crystal, symmetry, method, remark, mixing energy relative to CdZn3S4 and CdZn3Te4 in the Amm2 structure [meV atom⁻¹]
ordered Cd0.25Zn0.75Te0.75S0.25, Amm2, PBEsol+D3(BJ), doubtful: it includes the strain energy of another functional's geometry, 16.43